Simulation summary

Hf2S (P-3m1) was studied in r²SCAN, where its cell volume V (Z = 1) equals 57.93 Å³ and its volume per atom equals 19.31 Å³. Within HSE06, TiSn2 (Fddd, orthorhombic) is found to have a volume of the unit cell (Z = 8) of 495.5 Å³. Within r²SCAN, Y2MgCu2 (P4/mbm, tetragonal) is found to have a cell volume of 215.8 Å³ and a number of formula units Z of 2. Within r²SCAN, LaY3O6 (R-3m, rhombohedral) is found to have a unit-cell volume (hexagonal axes) of 462.3 Å³ and a number of atoms in the cell of 30. Ba2OTe (P4/nmm, tetragonal) was studied in PBEsol, where its volume of the conventional unit cell equals 249.9 Å³, its number of formula units Z equals 2 and its volume per atom equals 31.24 Å³. Sr6SbAs2I3 (C2/m, monoclinic) was studied in r2SCAN+rVV10, where its volume of the conventional unit cell equals 881.3 Å³ and its number of formula units Z equals 2. Within r²SCAN, K5V10O27F (Pm, monoclinic) is found to have a cell volume (Z = 1) of 663.9 Å³. Within SOGGA11, MoIr3 (P6_3/mmc, hexagonal) is found to have a unit-cell volume (8 atoms) of 115.8 Å³ and a volume per atom of 14.48 Å³. Within PBEsol, K2MgZnF6 (Fm-3m) is found to have a unit cell volume of 520.4 Å³ and a number of atoms in the cell of 40. Within PBEsol, ordered Sn0.1Si0.4Ge0.5 (R3m, rhombohedral) is found to have a cell volume V (hexagonal axes) of 676.9 Å³, a number of atoms in the cell of 30 and a volume per atom of 22.56 Å³. anhydrite (calcium sulphate) was studied in PET-OMat-S (machine-learned potential), where its unit-cell volume equals 317.4 Å³ and its number of formula units Z equals 4. Within r²SCAN, Y3NiGa2Al3 (P-62m, hexagonal) is found to have a unit cell volume of 175.0 Å³, a number of atoms in the cell of 9 and a volume per atom of 19.45 Å³.